First-principles data

Within DFT-HSE06, the (10-10) surface of Mg3Y3Zn2Al in P-62m (13.1 Å film) is found to have a calculated band gap of 0.00 eV.